Calculated properties

| Compound | Symmetry | Method | Result |
|---|---|---|---|
| hexagonal Al3NiOs2U3 | P-62m | MACE-MPA-0 (machine-learned potential) | volume of the conventional unit cell (Z = 1) 162.5 Å³ |
| monoclinic TaZrHfN3 | P21/m | revPBE | unit cell volume (Z = 2) 140.8 Å³ |
| orthorhombic BAl4As4Sb | Imm2 | r²SCAN | cell volume V 443.8 Å³; number of formula units Z 2 |
| orthorhombic GaAlCuO4 | Imma | MACE-MPA-0 (machine-learned potential) | unit-cell volume 286.0 Å³; number of atoms in the cell 28 |
| orthorhombic Pt2K3S4 | Cmcm | r2SCAN+rVV10 | conventional cell volume (Z = 4) 945.4 Å³ |
| monoclinic HfAg2RbCsTe4 | P2 | r2SCAN+rVV10 | conventional cell volume 316.9 Å³; number of atoms in the cell 9 |
| orthorhombic GeSn3 | Cmme | PBEsol | cell volume 536.2 Å³; number of atoms in the cell 16; volume per atom 33.51 Å³ |
| cubic WZnBa2O6 | Fm-3m | r²SCAN | volume of the unit cell 536.6 Å³; number of formula units Z 4 |